{"compound": "Mg6La5Sr", "space_group": "Immm", "method": "r2SCAN meta-GGA", "electron spin polarisation at εF [%]": -4}
{"compound": "ordered NaHg0.5Cd0.5F4", "space_group": "P-1", "method": "r2SCAN meta-GGA", "electron spin polarisation at εF [%]": 100}
{"compound": "Pt2Sc2La", "space_group": "I4/mmm", "method": "r2SCAN meta-GGA", "electron spin polarisation at εF [%]": 19}
{"compound": "ordered LaMg0.8Zn0.2", "space_group": "P4/mmm", "method": "r2SCAN meta-GGA", "electron spin polarisation at εF [%]": 1}
{"compound": "Np3ScK2O12", "space_group": "R-3m", "method": "r2SCAN meta-GGA", "electron spin polarisation at εF [%]": 100}
{"compound": "AlAuCu2S4", "space_group": "I-42m", "method": "r2SCAN meta-GGA", "electron spin polarisation at εF [%]": 8}